HSE06 predicts that SrAs2O4 (space group C2) has a calculated band gap of the monolayer of 5.23 eV. r²SCAN predicts that orthorhombic MgRhZn (space group Amm2) has a ρλ product along the least favorable axis of 23.1 ×10⁻¹⁶ Ω m². r²SCAN gives the 99Ru nuclear gamma resonance (NGR) spectrum of cubic Y2RuPd (space group Fm-3m) a Ru Mössbauer isomer shift with respect to ruthenium metal of -0.02 mm/s and a signed quadrupole coupling constant (QCC) of Ru of 0.00 mm/s. r²SCAN gives hexagonal TiRhGe (space group P-62m) a ρλ product along the least favorable axis of 25.0 ×10⁻¹⁶ Ω m². r2SCAN+rVV10 shifted to the HSE06 gap gives rhombohedral TmOCl (space group R-3m) (remark: 4f levels left out) a direct absorption onset at α = 1 μm⁻¹ of 6.52 eV, a calculated absorption edge offset above E_g of 0.52 eV, a direct absorption onset at α = 10 μm⁻¹ of 7.06 eV, an α_dir(589 nm) of 0.00 per μm and a limiting efficiency of a 0.5-micrometre-thick solar cell based on the direct absorption spectrum of 0.0 %. r²SCAN gives Zr6C3O2 (space group C2/m) a PDOS(E_F) of zirconium 4d orbitals per eV per atom of Zr of 0.41, a PDOS(E_F) of carbon 2p orbitals per eV per atom of C of 0.071 and a PDOS(E_F) of oxygen 2p orbitals per eV per atom of O of 0.065. r²SCAN predicts that cubic NiAsSe (space group P2_13) has a Ni–As nearest-neighbor distance of 2.41 angstrom and an As–Se nearest-neighbor distance of 2.45 angstrom. BLYP predicts that BaCdCu (space group P-6m2) has a lowest zone-center optical phonon frequency (negative if imaginary) of 78.85 1/cm. r²SCAN gives triclinic Ca2AgTeO6 (space group P1) an AFM–PM transition temperature T_N of 17 K, a mean-field critical temperature of 25 K, a Weiss constant θ of -5.0 K, a bandwidth of the spin-wave dispersion of 16 meV, a maximum spin-wave velocity of 8.3 km/s and a min. magnon speed of 2.0 km/s. HSE06 + SOC gives the junction between GeSn (3.125% Sn) and zinc selenide, pseudomorphic on Ge(110) a VBO (Ge0.96875Sn0.03125 − ZnSe) of 1.630 eV, a calculated E_g(Ge0.96875Sn0.03125) of 0.579 eV and a calculated E_g(ZnSe) of 2.319 eV. r²SCAN gives orthorhombic Ti5Rh6Zn (space group Immm) a spectral reflectance R(λ) at 450 nm of 52 %, a spectral reflectance R(λ) at 550 nm of 48 %, a spectral reflectance R(λ) at 633 nm of 46 % and a spectral reflectance R(λ) at 650 nm of 46 %. r²SCAN predicts that monoclinic Pb2(SeO4)F2 (space group C2/c) has an effective mass of electrons normal to the (100) plane of 0.77 mₑ, an electron m* (∥ c) of 0.88 mₑ and an effective mass of electrons along the crystallographic b axis of 5.3 mₑ. r2SCAN+U+rVV10 gives monoclinic NaTlFe2I8 (space group C2/m) a mean atomic volume of 41.7 Å^3/atom. r2SCAN+rVV10 gives tetragonal KMgAs (space group P4/nmm) an in-plane (ab) electron effective mass of 0.18 mₑ and an electron m* (∥ c) of 0.20 mₑ. r²SCAN predicts that tetragonal ScNb2Pd9 (space group I4/mmm) has a spectral reflectance R(λ) at 450 nm of 59 %, a spectral reflectance R(λ) at 550 nm of 57 %, a spectral reflectance R(λ) at 633 nm of 54 % and a spectral reflectance R(λ) at 650 nm of 53 %. PET-MAD-S 1.6 (machine-learned potential) predicts that trigonal PdTeSe (space group P3m1) has a mean atomic volume of 22.7 Å^3/atom. r²SCAN predicts that the tetragonal SrGa3Ge (112) surface (space group I4mm) has a surface energy σ of 0.62 J/m². Boltzmann equation in r2SCAN+U gives rhombohedral CoAl(BO3)2 (space group R-3) (temperature: 300, grain: 20) a Tr(κ_ph)/3 at 300 K from the phonon Boltzmann equation at the r2SCAN+U level of 47.55 W/m·K, a minimum over directions of the lattice thermal conductivity κ_l at 300 K from Boltzmann transport using r2SCAN with a Hubbard U correction of 40.93 W/m·K, a lattice thermal conductivity anisotropy κ_max/κ_min at 300 K (r2SCAN+U, BTE) of 1.24, an average phonon linewidth-to-frequency ratio at 300 K from the Boltzmann transport equation with r2SCAN+U of 0.50 %, an off-diagonal share of the phonon thermal conductivity at 300 K in an r2SCAN+U BTE calculation of 1.00 % and an average κ_lat (r2SCAN+U, 300 K, grain size 20 nm) of 13.7 W/m·K. r²SCAN predicts that the tetragonal Mn3Ga2Al (110) surface (space group P4/mmm) has a work function of 4.48 eV. r²SCAN predicts that trigonal ScNi2In2 (space group P-3m1) has an interband part of Im ε(ω) at a photon energy of 3 eV of 16 and an interband part of Im ε(ω) at a photon energy of 5 eV of 8.6. r2SCAN+rVV10 predicts that rhombohedral RhVS3 (space group R-3) has a density of 4.97 g cm⁻³, an E_compound − E_competing phases of 92 meV/atom, a cohesive energy E_c of 4.86 eV atom⁻¹ and a total density of states (TDOS) at E_F of 0.17 per eV per atom. r²SCAN predicts that tetragonal Sc4Bi2O (space group I4/mmm) has an interband part of Im ε(ω) at a photon energy of 0.5 eV of 44, an interband part of Im ε(ω) at a photon energy of 0.75 eV of 39, an interband part of Im ε(ω) at a photon energy of 1 eV of 19, an interband part of Im ε(ω) at a photon energy of 1.25 eV of 15, an interband part of Im ε(ω) at a photon energy of 1.5 eV of 13 and an interband part of Im ε(ω) at a photon energy of 2 eV of 7.8. r2SCAN+rVV10 gives tetragonal La2InSb4 (space group P-4m2) a PDOS(E_F) of lanthanum 5d orbitals per eV per atom of La of 0.36, a PDOS(E_F) of lanthanum 4f orbitals per eV per atom of La of 0.059, a PDOS(E_F) of indium 5s orbitals per eV per atom of In of 0.12, a PDOS(E_F) of indium 5p orbitals per eV per atom of In of 0.070, a PDOS(E_F) of antimony 5s orbitals per eV per atom of Sb of 0.019 and a PDOS(E_F) of antimony 5p orbitals per eV per atom of Sb of 0.15. MACE-MPA-0 (machine-learned potential) predicts that cubic Nb2VMo (space group Fm-3m) has a lowest zone-center optical phonon frequency (negative if imaginary) of 184.1 1/cm.